Computed values

crystal; method; remark; calculated band gap excluding tail states [eV]
a-S60.8Se18.2Ge14As7; HSE06; a learned potential made the glass; 2.931